Computed values

When Ca2Al7 (#166) is calculated with LDA, the density ρ is 2.56 g/cc, the E_compound − E_competing phases is 27 meV/atom and the total DOS at the Fermi energy is 0.42 per eV per atom.